Calculated properties

When electron carriers in Ca<sub>3</sub>La<sub>4</sub>O<sub>9</sub> (R3) is calculated with r²SCAN+SOC, the 600 K Seebeck coefficient when doped to 1e+18 carriers per cubic centimeter is -538 μV/K, the 600 K Seebeck coefficient when doped to 1e+19 carriers per cubic centimeter is -341 μV/K, the 600 K Seebeck coefficient when doped to 1e+20 carriers per cubic centimeter is -158 μV/K and the 600 K Seebeck coefficient when doped to 1e+21 carriers per cubic centimeter is -25 μV/K.
We ran r2SCAN meta-GGA on Fr<sub>2</sub>LiF<sub>3</sub> (C2/m) and found that its hole effective mass along the b axis is 1.4 m_0 and its effective hole mass along a direction tilted 3° from the normal to the a–b plane is 9.0 m_0.
We ran GGA-PBEsol on trirutile-type magnesium tantalate ((001) plane strained biaxially by -1.5%) (remark: without LO-TO splitting) and found that its highest-frequency Γ mode without LO–TO splitting is 896 cm-1.
When Ru<sub>5</sub>PdGa<sub>6</sub> (Immm) is calculated with r2SCAN meta-GGA, the Ru 4d orbital occupancy per atom is 7.5, the centre of gravity of the occupied Ru 4d states with respect to the Fermi energy is -2.02 eV, the Pd 4d orbital occupancy per atom is 9.2, the centre of gravity of the occupied Pd 4d states with respect to the Fermi energy is -3.61 eV, the Ga 4s orbital occupancy per atom is 0.9 and the centre of gravity of the occupied Ga 4s states with respect to the Fermi energy is -7.50 eV.